Computed values

1. CsKAsH (P3m1): PBEsol (remark: doubtful) static relative permittivity 13.2
2. Lu2Sc2N2O3 (Cm, No. 8): PBEsol static relative permittivity 21.2
3. Ba3Mn2RuO9 (R3m, No. 160): r²SCAN+U and HSE06 static relative permittivity 25.0
4. KNa4CuO2Se (P4/mmm, No. 123), -3% uniaxial deformation along [001]: PBEsol static relative permittivity 7.8
5. hafnium disulfide (R-3m, No. 166): r²SCAN and r²SCAN+rVV10 static relative permittivity 25.2 [expt.: HfS2 (P-3m1): static permittivity = 23.1 (in the basal plane, infrared reflectivity)]
6. Sn3PO4F3 (R3, No. 146): PBEsol static relative permittivity 17.0
7. rocksalt strontium oxide (Fm-3m, No. 225), +1.2% biaxial strain parallel to (110): PBEsol static relative permittivity 20.7 [expt.: unstrained SrO (cubic, Fm-3m): static permittivity = 13.3]
8. Bi3InSn2Se8 (C2/m, No. 12): r²SCAN and r²SCAN+rVV10 static relative permittivity 52.8
9. CdZnS2 (P-4m2, No. 115), -1.6% biaxial strain parallel to (110): PBEsol static relative permittivity 9.5
10. Mg2PN3 (Cmc21, No. 36): r2SCAN static relative permittivity 9.3
11. BeMg3S3Se (R3m): r2SCAN static relative permittivity 8.0
12. SrAl2SnO6 (R-3, No. 148): PBEsol static relative permittivity 9.3
13. Na2HgTe2 (I4/mmm, No. 139): PBEsol (remark: doubtful) static relative permittivity 8.8
14. Sr2ZrO4 (Pbca, No. 61): r2SCAN static relative permittivity 25.6
15. Sr3TaAs3O (Pnma, No. 62): r2SCAN static relative permittivity 12.1
16. RbCsAuBi (Ama2, No. 40): r²SCAN+D3(BJ)-ATM (remark: doubtful) static relative permittivity 11.9
17. SrAl2Se4 (P4/nbm, No. 125): r2SCAN static relative permittivity 8.8
18. rocksalt potassium fluoride: HSEsol static relative permittivity 5.8 [expt.: static permittivity = 5.51 (NaCl structure, 300 K)]
19. Ba2BiTaO6 (C2/m), -1% uniaxial strain along [100]: PBEsol static relative permittivity 67.1
20. TaNbAs2O10 (Amm2): PBEsol static relative permittivity 14.2
21. Mg2AlTaN4 (Pmn21, No. 31): r2SCAN static relative permittivity 9.1
22. NaLi2P (Fm-3m): PBEsol static relative permittivity 15.1
23. BeSiBiSb (Cc, No. 9): PBEsol (remark: doubtful) static relative permittivity 16.8
24. KCaI2Br (P1, No. 1): r2SCAN static relative permittivity 5.8
25. rutile-type ZrO2 (P42/mnm): r2SCAN static relative permittivity 34.3 [expt.: ZrO2 (phase not stated): static permittivity = 24 (approximate, gate dielectric)]
26. Ba3ZnO4 (R-3c, No. 167): r2SCAN static relative permittivity 23.0
27. BaH2 (Pnma): r2SCAN static relative permittivity 10.5
28. Ba2NdAlO5 (P21): r2SCAN static relative permittivity 22.2
29. Na6Ni3MnSb2O12 (P2, No. 3): r²SCAN+U, with HSE06's ε∞ static relative permittivity 8.6
30. Pb2SrS3 (P-3m1, No. 164): PBEsol (remark: doubtful) static relative permittivity 43.8
31. Mg3BiSb (P3m1, No. 156): r²SCAN and r²SCAN+rVV10 static relative permittivity 27.1
32. K2Ca2IBr5 (Amm2, No. 38): PBEsol static relative permittivity 7.5